SnHgAg2Te3S (Cm, monoclinic), point defect Sb_Sn, defect formation energy minimized over growth conditions | r²SCAN+rVV10 with HSE06 band edges | E_form (E_F at midgap): 0.66 eV
BaAgScSe3 (P21/m), Mg on Sc's site | r²SCAN+rVV10 with HSE06 band edges | acceptor ionization energy (−/0): 0.03 eV | (−/0) acceptor level below the conduction band: 1.39 eV
LaLuCu2O2Te2 (P4mm) | r2SCAN (remark: without LO-TO splitting) | highest Γ-point phonon frequency: 455 cm^-1
UGaRbCl6 (P-31c, trigonal) | r²SCAN+U | magnetic moment per atom: 0.22 Bohr magnetons per atom
La3CoZn (C2/m) | r2SCAN | ħω_p (intraband, unscreened): 2.24 eV | minimum unscreened plasma energy over polarizations: 1.93 eV | lowest plasmon energy: 11.64 eV | Q_LSP (−ε′/ε″) at 633 nm: 0.13 | fraction of incident sunlight absorbed by an opaque specimen: 37 % | T_vis of a 10 nm film: 20 %
Cu2Pd3Mn2 (C2/m, monoclinic) | r2SCAN | density of states at the Fermi level: 0.38 per eV per atom
Rh2ZnAl (Fm-3m), +2% uniaxial strain along [001] | HISS | calculated bandgap energy: 0.00 eV
C10H8Br2CdN2 (Pban, orthorhombic) | HSE06 | calculated single-layer band gap: 2.69 eV
Ti2Te2O5F5 (P2_1/m, monoclinic) | r²SCAN+U+rVV10 | magnetic moment per atom: 0.07 Bohr magnetons per atom
InPbSb (Cm) | PET-MAD-S 1.6 (machine-learned potential) | Debye temperature from elastic constants: 141.2 K
In4NaI5 (I4/m, tetragonal) | r²SCAN+rVV10 | electron density-of-states effective mass: 0.92 mₑ | 300 K effective density of conduction-band states N_C: 2.2e+19 cm^-3 | spacing of the two lowest CBs: 0.49 eV | effective hole mass: 0.60 mₑ | DOS effective mass m*_DOS (holes): 2.1 mₑ | effective density of states for holes at T = 300 K: 7.8e+19 cm^-3
RhSF (P3m1), interstitial S, in the growth that favours it most | r²SCAN+rVV10 with HSE06 band edges (remark: further charges may be stable) | ΔE_f(q = 0) with the Fermi energy at the VBM: 2.55 eV
FeMn2Ti3 (P4/mmm, tetragonal), +1.5% biaxial strain parallel to (001) | LDA (VWN) | mean density of states in a window of roughly ±0.2 eV centred on E_F: 0.935 states/eV per atom | maximum atom-resolved spin moment: 0.000 μ_B
rhombohedral BaCN2 | r2SCAN | mean atoms-in-molecules (AIM) charge on Ba: 1.61 e | mean atoms-in-molecules (AIM) charge on C: 1.61 e | mean atoms-in-molecules (AIM) charge on N: -1.61 e
InBaGeF (P4/nmm, tetragonal) | r²SCAN + spin-orbit coupling (remark: The undoped crystal's own electrons and holes change the coefficient by 10 μV/K or more up to 10²⁰ per cm³ at 300 K, up to 10²¹ at 600 K and up to 10²¹ at 900 K, and the second set's often at heavier doping and lower temperature too. Those values, of which some even have their sign reversed, hang on the overlap, and on giving electrons and holes the same relaxation time. r2SCAN can close a real gap. HSE06 gives these bands no gap) | intrinsic Seebeck coefficient at 600 K with DOS scattering: -8 μV K⁻¹ | intrinsic Seebeck coefficient at 900 K with DOS scattering: -20 μV K⁻¹
NbCuTl2S4 (Fddd, orthorhombic) | r²SCAN+rVV10 | Tl 6s electron count per atom (filled states): 1.9 | centre of gravity of the occupied Tl 6s states with respect to the top of the valence band: -4.30 eV | Tl 6p electron count per atom (filled states): 0.8 | Cu 3d electron count per atom (filled states): 9.6 | centre of gravity of the occupied Cu 3d states with respect to the top of the valence band: -1.98 eV | Nb 4d electron count per atom (filled states): 4.0
Zn3Cd2S2Se3 (R3m, rhombohedral), +2% biaxial strain parallel to (11-20), zero out-of-plane strain | r2SCAN | min. optical phonon freq. at Γ (imag. as negative): 31.44 cm^-1
Zn5Au7 (C2/m, monoclinic) | r2SCAN | volume per atom: 16.2 A^3/atom
SnAl2S (I-42d, tetragonal) | LDA | min. optical phonon freq. at Γ (imag. as negative): 69.27 cm^-1
Ir2Ni2V (C2/m, monoclinic) | r2SCAN | avg. Im ε_inter for λ from 800 to 2500 nm: 62
Ag(001) on BaO(001) (rock salt structure) | r²SCAN+rVV10 with HSE06 band edges | n-type SBH: 1.89 eV
Al5IrFe4 (P4/mmm, tetragonal), (110) surface, 6.1-Å-thick slab | HISS (remark: doubtful: it includes the strain energy of another functional's geometry) | surface energy γ: 1.14 J m⁻²
Sn2Ge3 (Imma, orthorhombic) | PET-OMAD-S (machine-learned potential) (remark: without LO-TO splitting) | highest Γ-point phonon frequency: 240 cm^-1
Al4BNP4 (R3m, rhombohedral) | TM | hole effective mass m_h* harmonically averaged over directions: 0.421 mₑ
Bi2PdCs6 (R-3m, rhombohedral) | HSE06 | calculated minimum direct band gap: 0.48 eV | calculated fundamental gap including spin–orbit effects: 0.00 eV
Cs3HSe2O8 (C2/m), holes | HSE06 + spin-orbit coupling (remark: The holes are so heavy that they may hop rather than move in bands, which the calculation assumes) | Seebeck coefficient (1e+18 cm⁻³ doping, 600 K): 847 μV K⁻¹ | Seebeck coefficient (1e+19 cm⁻³ doping, 600 K): 649 μV K⁻¹ | Seebeck coefficient (1e+20 cm⁻³ doping, 600 K): 451 μV K⁻¹ | Seebeck coefficient (1e+21 cm⁻³ doping, 600 K): 253 μV K⁻¹
Zn8RuSc3 (R3m, rhombohedral) | r2SCAN | intensity reflection coefficient at 450 nm: 49 % | intensity reflection coefficient at 550 nm: 52 % | intensity reflection coefficient at 633 nm: 55 % | intensity reflection coefficient at 650 nm: 54 %
Ti2Pd3 on ZnO(0001) | r2SCAN | interface energy per unit area: -1.42 J m⁻²
BaO (P63/mmc) | r²SCAN+rVV10 | Pugh's ratio B/G: 4.76 | longitudinal speed of sound: 3.94 km/s | speed of sound (transverse waves): 1.60 km/s | average acoustic velocity: 1.81 km/s | θ_D: 185 K | minimum phonon thermal conductivity: 0.47 W/mK; vs lab value: BaO (rock salt, Fm-3m): longitudinal speed of sound = 4.523 km/s (298 K, adiabatic, Hill average of single-crystal constants, ultrasonic pulse), transverse speed of sound = 2.43 km/s (298 K, adiabatic, Hill average of single-crystal constants, ultrasonic pulse), Debye temperature = 297 K (296 K, from elastic constants, Hill average of single-crystal constants)
cubic Au(111)/monoclinic Ba2ZnO3(010) stack | r²SCAN+rVV10 (remark: this method failed a lab check: work of separation) | ideal work of separation: 0.660 J m⁻²
PbSi9 (Imm2) | PET-OMAD-S (machine-learned potential) | min. optical phonon freq. at Γ (imag. as negative): 52.21 cm^-1 | isotropic average of the lattice thermal conductivity tensor at 300 K: 20.15 W/mK | average lattice thermal conductivity of the isotopically pure crystal at 300 K: 20.61 W/mK
Y2SnGe (P21/m) | r2SCAN | N(E_F) including spin-orbit coupling: 0.45 per eV per atom